Simulation summary

Q: What does DFT-LDA give for Rb4SSe in No. 166?
A: The cell volume V (hexagonal axes, 18 atoms) is 675.0 Å³ and the volume per atom is 37.50 Å³.